{"compound": "Yb4Rh7As6", "space_group": "Im-3m", "system": "neutral Yb vacancy, 34-atom cell", "method": "optPBE-vdW", "remark": "4f moments left out", "density of states within about 0.4 eV of the Fermi level [states/eV per atom]": 0.435, "largest spin moment on one atom [μB]": 0.000}
{"compound": "hexagonal YSi2(10-11) on MoN(10-11)", "method": "r2SCAN+rVV10", "work of separation [J/m²]": 2.92, "shortest distance across [Å]": 2.43, "contact potential [eV]": 0.307}
{"compound": "orthorhombic Cs2 Pd3 S4", "space_group": "Fmmm, no. 69", "method": "r2SCAN+rVV10", "computed least direct gap [eV]": 1.57}
{"compound": "cubic Ag2 Al1 Sc1", "space_group": "Fm-3m, no. 225", "system": "dilute solid solution of silicon", "method": "r²SCAN", "remark": "it replaces Ag; with a chemical potential of -0.07 eV for the replaced atom", "heat of solution from its element [eV]": 0.09}
{"compound": "monoclinic Cr5 S8 Sn1", "space_group": "Cm, no. 8", "method": "HSE06", "computed band gap [eV]": 0.00}
{"compound": "triclinic C14H14N4O6", "space_group": "P-1, no. 2", "method": "HSE06+D3(BJ)", "remark": "doubtful: the cell isn't fully relaxed", "computed band gap [eV]": 3.51}
{"compound": "orthorhombic C8H4IMnO3", "space_group": "P212121, no. 19", "method": "r2SCAN+rVV10", "electrons per atom (filled shells, Mn 3d)": 5.9, "band centre from the valence band top (filled shells, Mn 3d) [eV]": -1.39, "electrons per atom (filled shells, H 1s)": 0.7, "band centre from the valence band top (filled shells, H 1s) [eV]": -6.43, "electrons per atom (filled shells, C 2p)": 2.6, "band centre from the valence band top (filled shells, C 2p) [eV]": -5.01}
{"compound": "Hf4AlN2Te", "space_group": "P-6m2", "method": "GGA-PBEsol", "density of states within about 0.2 eV of the Fermi level [states/eV per atom]": 0.396, "shear modulus (Hill average) [GPa]": 95.17, "Young's modulus (Hill average) [GPa]": 238.4, "elastic constant C11 [GPa]": 270.2, "elastic constant C12 [GPa]": 81.40, "elastic constant C13 [GPa]": 118.0}
{"compound": "NaHgBF4", "space_group": "C2/m", "method": "r²SCAN", "electrons per atom (filled shells, Hg 5d)": 10, "band centre from the valence band top (filled shells, Hg 5d) [eV]": -5.39, "electrons per atom (filled shells, B 2p)": 0.8, "band centre from the valence band top (filled shells, B 2p) [eV]": -8.71, "electrons per atom (filled shells, F 2p)": 5.6, "band centre from the valence band top (filled shells, F 2p) [eV]": -6.45}
{"compound": "monoclinic Cu2 F7 Rb1", "space_group": "C2/c, no. 15", "method": "r²SCAN", "energy above hull [meV/atom]": 70, "cohesive energy [eV/atom]": 3.39, "density [g/cm³]": 4.05}
{"compound": "RbCuTeSe3", "space_group": "P21/m", "method": "r2SCAN+rVV10", "volume [Å³ per atom]": 28.0}
{"compound": "rhombohedral Bi1 Cd2 O6 Sb1", "space_group": "R-3, no. 148", "method": "MS2", "remark": "doubtful: it includes the strain energy of another functional's geometry", "formation energy [eV per atom]": -1.36}